DFT results

r2SCAN predicts that Ca2Pd3Ge2 in C2/m has an unscreened Drude plasma frequency ħω_p of 3.47 eV, an unscreened plasma energy (minimum over polarisation directions) of 1.25 eV, a lowest plasmon energy ħω_pl of 12.99 eV, a LSPR quality factor −ε′/ε″ (λ = 633 nm) of 0.30, a fraction of incident sunlight absorbed by an opaque specimen of 44 % and a daylight transmission at 10 nm thickness of 38 %.
r2SCAN gives TaCoAl2 in P4/mmm an unscreened Drude plasma frequency ħω_p of 4.17 eV, an unscreened plasma energy (minimum over polarisation directions) of 2.95 eV, a lowest plasmon energy ħω_pl of 19.89 eV, a fraction of incident sunlight absorbed by an opaque specimen of 43 %, a daylight transmission at 10 nm thickness of 25 % and a width of the hyperbolic frequency range of 0.00 eV.
r2SCAN predicts that UBe13 in Fm-3c has an unscreened Drude plasma frequency ħω_p of 2.31 eV, a lowest plasmon energy ħω_pl of 17.58 eV, a fraction of incident sunlight absorbed by an opaque specimen of 43 %, a daylight transmission at 10 nm thickness of 27 % and an average imaginary part of the interband relative permittivity (800–2500 nm) of 42. As measured, UBe13 (Fm-3c) has a plasma energy of 5.9 eV (free-carrier plasma energy, reflectivity).
r2SCAN predicts that ScMg<sub>2</sub>Au<sub>4</sub>Zn intermetallic in #166 has an unscreened Drude plasma frequency ħω_p of 5.88 eV, an unscreened plasma energy (minimum over polarisation directions) of 5.81 eV, a lowest plasmon energy ħω_pl of 10.31 eV, a LSPR quality factor −ε′/ε″ (λ = 633 nm) of 0.88, a fraction of incident sunlight absorbed by an opaque specimen of 26 % and a daylight transmission at 10 nm thickness of 26 %.
r2SCAN predicts that Sc<sub>5</sub>Mg<sub>4</sub>Ag intermetallic in #123 has an unscreened Drude plasma frequency ħω_p of 3.68 eV, an unscreened plasma energy (minimum over polarisation directions) of 3.47 eV, a lowest plasmon energy ħω_pl of 11.68 eV, a LSPR quality factor −ε′/ε″ (λ = 633 nm) of 0.20, a fraction of incident sunlight absorbed by an opaque specimen of 42 % and a daylight transmission at 10 nm thickness of 30 %.
r2SCAN gives LaAg<sub>2</sub>Sn intermetallic in #225 an unscreened Drude plasma frequency ħω_p of 5.29 eV, a lowest plasmon energy ħω_pl of 12.12 eV, a LSPR quality factor −ε′/ε″ (λ = 633 nm) of 0.42, a fraction of incident sunlight absorbed by an opaque specimen of 41 %, a daylight transmission at 10 nm thickness of 31 % and an average imaginary part of the interband relative permittivity (800–2500 nm) of 21.
r2SCAN predicts that Sc3Zr in P63/mmc has an unscreened Drude plasma frequency ħω_p of 2.82 eV, an unscreened plasma energy (minimum over polarisation directions) of 2.10 eV, a lowest plasmon energy ħω_pl of 6.29 eV, a fraction of incident sunlight absorbed by an opaque specimen of 43 %, a daylight transmission at 10 nm thickness of 21 % and a width of the hyperbolic frequency range of 0.00 eV.
r2SCAN predicts that Sr<sub>2</sub>RhPd<sub>3</sub>Ga<sub>4</sub> intermetallic in #115 has an unscreened Drude plasma frequency ħω_p of 4.27 eV, an unscreened plasma energy (minimum over polarisation directions) of 3.64 eV, a lowest plasmon energy ħω_pl of 12.31 eV, a LSPR quality factor −ε′/ε″ (λ = 633 nm) of 0.81, a fraction of incident sunlight absorbed by an opaque specimen of 31 % and a daylight transmission at 10 nm thickness of 35 %.